[r²SCAN] BaZn(CN₂)₂ (space group Pbca), (100) surface, Zn-terminated, with N beneath: outward shift δz of outer Zn atoms with respect to mid-slab = -0.59 Å
[r²SCAN] CaBiCuS₃ (space group P2₁/m), (100) surface, Cu-terminated, with S beneath: outward shift δz of outer Cu atoms with respect to mid-slab = -0.09 Å